crystal & symmetry & case & observed & method & remark & result \\
\hline
MnSrBaS3 & No. 62 & - & - & r²SCAN+rVV10 & - & rms vibrational amplitude of Ba in the a direction at 298 K 0.097 Å; u_rms(Ba) along b at 298 K 0.085 Å; u_rms of Ba along c at 298 K 0.102 Å; rms vibrational amplitude of Sr in the a direction at 298 K 0.128 Å; u_rms(Sr) along b at 298 K 0.099 Å; u_rms of Sr along c at 298 K 0.095 Å \\
beta-PbO & - & cobalt at the lead position, at the allowed chemical potentials that minimize its formation energy & - & r²SCAN+rVV10 with HSE06 band edges & further charges may be stable & formation energy at the VBM for charge state +3 -0.52 eV; formation energy at the VBM for charge state +2 -1.16 eV; formation energy at the VBM for charge state +1 -0.44 eV; formation energy at the VBM for charge state 0 1.18 eV; formation energy at the VBM for charge state -1 4.04 eV; formation energy at the VBM for charge state -2 7.65 eV \\
NiMoTi2 & No. 123 & - & - & EAM (force field) & - & compression modulus 139 GPa \\
chalcopyrite ZnSiAs2 & I-42d & at 1.5 GPa & ZnSiAs2 (I-42d) at ambient pressure: smallest direct gap = 2.13 eV (300 K, A transition, electroreflectance) & GW (G0W0 from r²SCAN) & - & calculated lowest direct bandgap 1.644 eV \\
Ni2Y2La & No. 15 & - & - & DFT-r2SCAN & - & Fermi-level density of states 0.75 per eV per atom \\
MgLiNaS2 & No. 156 & - & - & r²SCAN+rVV10 & - & compression modulus 41 GPa \\
orpiment (As2S3) & P21/c & (010) surface, ending in S over S and As, from the bulk band edges & - & DFT-HSE06 & - & surface ionisation energy 6.33 eV \\
CaAgP3O9 & P-1 & holes & - & HSE06 + spin-orbit coupling & The holes are so heavy that they may hop rather than move in bands, which the calculation assumes & Seebeck coefficient (1e+18 cm⁻³ doping, 600 K) 749 μV/K; Seebeck coefficient (1e+19 cm⁻³ doping, 600 K) 550 μV/K; Seebeck coefficient (1e+20 cm⁻³ doping, 600 K) 352 μV/K; Seebeck coefficient (1e+21 cm⁻³ doping, 600 K) 149 μV/K \\